Ga3 Li1 Sc2 (P3m1)
functional: HISS
calculated energy band gap: 0.00 eV

Ba1 F8 Na2 Ru1 (P2/m)
functional: DFT-r2SCAN
volume per atom: 15.5 Å³/atom

La2Ag2In3 (C2/m)
functional: DFT-r2SCAN
plasma frequency ωp: 3.40 eV
r.m.s. Fermi speed: 4.33 ×10⁵ m/s
electrical resistivity times electron MFP: 19.6 ×10⁻¹⁶ Ω m²
minimum plasma frequency: 3.06 eV
largest intraband plasma frequency: 3.81 eV
resistivity scaling figure of merit ρλ for the best axis: 16.6 ×10⁻¹⁶ Ω m²

RuAl(110) on HfO2(101) (tetragonal zirconia structure)
functional: r²SCAN+rVV10
separation between the metal and substrate slabs: 1.53 Å

Pd4 Th3 (R-3)
functional: DFT-r2SCAN
volume-specific absorption cross-section σ_abs/V of a small sphere in H₂O (400–700 nm): 18 μm²/μm³
volume-specific absorption cross-section σ_abs/V of a small sphere in H₂O (700–1350 nm): 5.3 μm²/μm³

In5AlP6 (Pmm2), neutral P vacancy (site 3 of 4), 24-atom cell
functional: DFT-HSE06
remark: doubtful: a hybrid seldom loses a moment, so this one has probably kept a false state from its start
calculated largest Eg near the Fermi energy: 0.946 eV
calculated HOMO-LUMO gap: 0.000 eV
total spin moment ms of the cell: 0.000 Bohr magnetons
largest atomic spin magnetic moment: 0.000 Bohr magnetons

Ge1 K2 Se3 (P-1), Br(Se), 2i site at (0.37, 0.81, 0.92), under the growth conditions most favorable for the defect
functional: r²SCAN+rVV10 with HSE06 band edges
formation energy with the Fermi level at midgap: 1.07 eV

Ga2 Ir1 La5 (Pbam)
functional: DFT-r2SCAN
bulk modulus: 48 GPa

Zr3GaO (Cmcm)
functional: DFT-r2SCAN
Zr 4d orbital occupancy per atom: 2.9
occupied Zr 4d band center relative to the Fermi level: -1.99 eV
Ga 4s orbital occupancy per atom: 1.1
occupied Ga 4s band center relative to the Fermi level: -6.73 eV
Ga 4p orbital occupancy per atom: 2.5
occupied Ga 4p band center relative to the Fermi level: -2.24 eV

cubic Laves phase ZrNi2
functional: DFT-PBEsol
formation energy per atom: -0.44 eV atom⁻¹

Al1 Ce1 K2 O12 Si4 (C2/c)
functional: r²SCAN+U
C11: 86.0 GPa
C12: 27.2 GPa
C13: 35.8 GPa
C22: 76.9 GPa
C23: 23.4 GPa
C33: 101 GPa

Mg2 Pt5 Si3 (Cmc21)
functional: DFT-r2SCAN
density of states at the Fermi level with spin-orbit coupling: 0.26 per eV per atom
spin-orbit-corrected cohesive energy E_coh: 5.05 eV atom⁻¹